Computed values

Q: What does HSE give for Mg7Cd8Zn16SnTe32 in P-42m?
A: The magnetic moment is 0.00 μB/atom.

Q: What does PET-OMat-S (machine-learned potential) give for monoclinic As2 Ga2 In1 N1 in #8 (remark: without LO-TO splitting)?
A: The highest zone-center phonon is 524 cm-1.